DFT results

r2SCAN+rVV10, harmonic, at constant volume gives Li16Ba3Te11 (space group R-3m, no. 166) a harmonic phonon specific heat Cph at 298 K using the r2SCAN functional of 687 J/(mol K).
r2SCAN, harmonic, at constant volume gives L12 Ni3Ge (space group Pm-3m) a harmonic phonon specific heat Cph at 298 K using the r2SCAN functional of 92.4 J/(mol K).
r2SCAN, harmonic, at constant volume gives PaFe2 (space group Fd-3m, no. 227) a harmonic phonon specific heat Cph at 298 K using the r2SCAN functional of 71.1 J/(mol K).
r2SCAN, harmonic, at constant volume predicts that Co4GaGe3 (space group R3, no. 146) has a harmonic phonon specific heat Cph at 298 K using the r2SCAN functional of 184.0 J/(mol K).
r2SCAN+rVV10, harmonic, at constant volume gives AgHg2GaTe4 (space group I-42m) a harmonic phonon specific heat Cph at 298 K using the r2SCAN functional of 194.4 J/(mol K).
r2SCAN, harmonic, at constant volume predicts that TbIrGe (space group Pnma, no. 62) (element: Ge) has a harmonic phonon specific heat Cph at 298 K using the r2SCAN functional of 72.0 J/(mol K).
r2SCAN, harmonic, at constant volume gives MgIr3 (space group Imm2, no. 44) a harmonic phonon specific heat Cph at 298 K using the r2SCAN functional of 92.4 J/(mol K).
r2SCAN, harmonic, at constant volume predicts that CrB-type tantalum monoboride (TaB) has a harmonic phonon specific heat Cph at 298 K using the r2SCAN functional of 37.0 J/(mol K). As measured, it has a heat capacity of 47.34 J/(mol K) (CrB type).
r2SCAN, harmonic, at constant volume predicts that Pd3SnH (space group Pm-3m, no. 221) (element: Pd) has a harmonic phonon specific heat Cph at 298 K using the r2SCAN functional of 115.0 J/(mol K).
r2SCAN, harmonic, at constant volume predicts that Y3ZrN4 (space group C2/m, no. 12) has a harmonic phonon specific heat Cph at 298 K using the r2SCAN functional of 162.4 J/(mol K).
r2SCAN+rVV10, harmonic, at constant volume gives marcasite-type ruthenium diantimonide (RuSb2) (element: Sb) a harmonic phonon specific heat Cph at 298 K using the r2SCAN functional of 70.5 J/(mol K).
r2SCAN, harmonic, at constant volume predicts that antiperovskite Yb3PbO has a harmonic phonon specific heat Cph at 298 K using the r2SCAN functional of 119.0 J/(mol K).
r2SCAN, harmonic, at constant volume gives IrSi2 (space group Fm-3m, no. 225) a harmonic phonon specific heat Cph at 298 K using the r2SCAN functional of 66.3 J/(mol K).
r2SCAN, harmonic, at constant volume predicts that Nb2BS MAX phase has a harmonic phonon specific heat Cph at 298 K using the r2SCAN functional of 80.0 J/(mol K).
r2SCAN, harmonic, at constant volume predicts that Cs2HfS3 (space group Cmcm, no. 63) has a harmonic phonon specific heat Cph at 298 K using the r2SCAN functional of 140.4 J/(mol K).
r2SCAN, harmonic, at constant volume predicts that Zr2Sn (space group P63/mmc) has a harmonic phonon specific heat Cph at 298 K using the r2SCAN functional of 71.4 J/(mol K).
r2SCAN+rVV10, harmonic, at constant volume predicts that Hg2BeTe3 (space group Cmc21, no. 36) has a harmonic phonon specific heat Cph at 298 K using the r2SCAN functional of 139.8 J/(mol K).
r2SCAN, harmonic, at constant volume gives CuGa15As15I (space group Cm) a harmonic phonon specific heat Cph at 298 K using the r2SCAN functional of 746 J/(mol K).
r2SCAN, harmonic, at constant volume gives La3YO6 (space group R-3, no. 148) a harmonic phonon specific heat Cph at 298 K using the r2SCAN functional of 213 J/(mol K).
r2SCAN, harmonic, at constant volume predicts that La2ON (space group R-3m, no. 166) has a harmonic phonon specific heat Cph at 298 K using the r2SCAN functional of 90.8 J/(mol K).
r2SCAN, harmonic, at constant volume predicts that ScMg2Sn (space group P4/mmm, no. 123) has a harmonic phonon specific heat Cph at 298 K using the r2SCAN functional of 93.2 J/(mol K).
r2SCAN, harmonic, at constant volume gives SrPdC4 (space group P6/mmm, no. 191) a harmonic phonon specific heat Cph at 298 K using the r2SCAN functional of 85.2 J/(mol K).
r2SCAN, harmonic, at constant volume predicts that NaCuTiS3 (space group Pnma, no. 62) has a harmonic phonon specific heat Cph at 298 K using the r2SCAN functional of 136.8 J/(mol K).
r2SCAN, harmonic, at constant volume gives silicon(IV) oxide (SiO2) (space group P61, no. 169) a harmonic phonon specific heat Cph at 298 K using the r2SCAN functional of 44.4 J/(mol K). Experiment gives SiO2 (amorphous, vitreous silica) a heat capacity of 44.4 J/(mol K) (300 K).
r2SCAN, harmonic, at constant volume gives perovskite yttrium orthoscandate (YScO3) a harmonic phonon specific heat Cph at 298 K using the r2SCAN functional of 98.0 J/(mol K).
r2SCAN+rVV10, harmonic, at constant volume gives copper(I) dicyanamide (CuC2N3) (space group Cmcm, no. 63) a harmonic phonon specific heat Cph at 298 K using the r2SCAN functional of 98.4 J/(mol K).
r2SCAN, harmonic, at constant volume predicts that Y2WN4 (space group Pnma, no. 62) has a harmonic phonon specific heat Cph at 298 K using the r2SCAN functional of 130.9 J/(mol K).
r2SCAN, harmonic, at constant volume predicts that Zr (space group Cmcm) has a harmonic phonon specific heat Cph at 298 K using the r2SCAN functional of 24.2 J/(mol K). Measurements on Zr (α, P63/mmc) find a heat capacity of 25.2 J/(mol K) (300 K).
r2SCAN, harmonic, at constant volume gives Mn6ZnGeN2 (space group P4/mmm, no. 123) a harmonic phonon specific heat Cph at 298 K using the r2SCAN functional of 216 J/(mol K).
r2SCAN, harmonic, at constant volume predicts that calcium dicarbide (CaC2) (space group P2, no. 3) has a harmonic phonon specific heat Cph at 298 K using the r2SCAN functional of 52.2 J/(mol K). Experiment gives CaC2 (I4/mmm) a heat capacity of 62.72 J/(mol K) (single crystal, 298 K).
r2SCAN, harmonic, at constant volume predicts that Cu3MoAsSe3 (space group R3m, no. 160) has a harmonic phonon specific heat Cph at 298 K using the r2SCAN functional of 187.2 J/(mol K).
r2SCAN, harmonic, at constant volume gives ordered Ba0.1Ca0.9Ir2 (space group P-3m1, no. 164) a harmonic phonon specific heat Cph at 298 K using the r2SCAN functional of 71.4 J/(mol K).